DFT results

We ran PBEsol on β-GaN and found that its unit cell volume (8 atoms) is 91.02 Å³ and its volume per atom is 11.38 Å³. We ran r2SCAN on PtNiSi (P4/nmm, no. 129) and found that its unit cell volume (Z = 2) is 75.82 Å³ and its volume per atom is 12.64 Å³. We ran r2SCAN on BaSrLi2S2F2 (P4mm) and found that its unit cell volume is 149.4 Å³, its number of atoms in the cell is 8 and its volume per atom is 18.67 Å³. When SrBa$_{2}$PbTe$_{4}$ (P2/m, no. 10) is calculated with SevenNet-l3i5 (machine-learned potential), the unit cell volume is 323.2 Å³ and the number of formula units Z is 1.